Q: What does DFT-r2SCAN give for titanium dissolved at low concentration in AlB2-type zirconium boride?
A: The solution energy of Ti on the Zr site is -2.90 eV, the solution energy of Ti on the Zr site at saturation is 0.44 eV, the misfit volume of substitutional titanium on the zirconium sublattice is -4.6 Å^3 and the Ti_Zr–vacancy binding energy is 0.06 eV.